Calculations on Pa3Hg [P4/mmm] with r2SCAN yield an absorptive part of the interband relative permittivity at 0.5 eV of 147, an absorptive part of the interband relative permittivity at 0.75 eV of 74, an absorptive part of the interband relative permittivity at 1 eV of 62, an absorptive part of the interband relative permittivity at 1.25 eV of 46, an absorptive part of the interband relative permittivity at 1.5 eV of 38 and an absorptive part of the interband relative permittivity at 2 eV of 32.

With r2SCAN, we obtain for LaPd4Al6 [P-6m2, no. 187] a (ρλ)_max (worst transport axis) of 20.3 ×10⁻¹⁶ Ω m².

With r²SCAN+rVV10 shifted to the HSE06 gap, we obtain for MnSn2SbSe5 [Cmc21, no. 36] a calculated blueshift of the absorption onset from the bandgap of 0.11 eV, a direct absorption onset at α = 10 μm⁻¹ of 0.76 eV, a 589 nm absorption coefficient due to k-conserving transitions of 37 per μm and an ideal PCE at 0.5 μm absorber thickness (direct transitions only) of 4.1 %.

Calculations on Rh6SiB2 [Immm, no. 71] with r2SCAN yield a PDOS(E_F) of rhodium 4d orbitals per eV per atom of Rh of 1.15, a PDOS(E_F) of silicon 3p orbitals per eV per atom of Si of 0.099 and a PDOS(E_F) of boron 2p orbitals per eV per atom of B of 0.11.

Calculations on AgF [P63/mcm, no. 193] with r2SCAN yield a mean Bader basin volume V_Bader of Ag of 17.5 Å³ and a mean Bader basin volume V_Bader of F of 14.1 Å³.

Calculations on Ca6Ni2Sn [Immm, no. 71] with r2SCAN yield a calculated electronic band gap of 0.00 eV.

With r2SCAN, we obtain for ErRh3B [Pm-3m] a DOS(E_F) of 0.62 per eV per atom.

With LDA, we obtain for TiNbGe2Si2 [F222, no. 22] a formation energy of -0.54 eV/atom.

Calculations on Sr3Ag2Fe2O5Se2 [I4/mmm, no. 139] with HSE06 yield an ion-clamped dielectric constant of 5.79, a refr. index of 2.41, a birefringence magnitude of 0.021, a reflectance R (hν < E_g) of 0.171 and an electronic polarizability α_e of 33.1 Å³ per formula unit.

Calculations on Cu2WTe4 [P-42m] with r²SCAN+rVV10 yield a convex hull distance ΔE_hull of 45 meV atom⁻¹, a cohesion energy of 3.85 eV/atom, a ρ of 6.88 g/cc and a SOC-corrected formation energy of -0.037 eV/atom.

With mBEEF, we obtain for CsK4CuO2Se [P4/mmm, no. 123] (uniaxial strain ∥ [001]: -1.5%) a V/N of 29.8 Å3/atom.

Calculations on CuMgO2 [Cmme, no. 67] with r2SCAN yield a per-axis rms displacement of Cu atoms from equilibrium at 0 K of 0.039 Å, a per-axis rms displacement of Mg atoms from equilibrium at 0 K of 0.049 Å and a per-axis rms displacement of O atoms from equilibrium at 0 K of 0.053 Å.

With r2SCAN, we obtain for SrAu2 [Imma, no. 74] an elastic constant C11 of 110 GPa, an elastic constant C12 of 33.2 GPa, an elastic constant C13 of 80.0 GPa, an elastic constant C22 of 62.1 GPa, an elastic constant C23 of 34.4 GPa and an elastic constant C33 of 108 GPa.

Calculations on Ta7Li6 [R-3m] (on the lattice of Ta7Cu6) with N12 yield a DOS within ~0.4 eV of E_F of 0.843 states/eV per atom.

With r²SCAN with HSE06 band edges, we obtain for V_Ga in BiGa2S4 [P4/nnc, no. 126] (defect at 4d (0.25, 0.75, 0), synthesis conditions under which it forms most readily) (remark: further charges may be stable) a formation energy (E_F = E_g/2) of 1.37 eV.

With r2SCAN, we obtain for Pt5Zn2Ge [Pbam, no. 55] a V/N of 14.7 Å3/atom.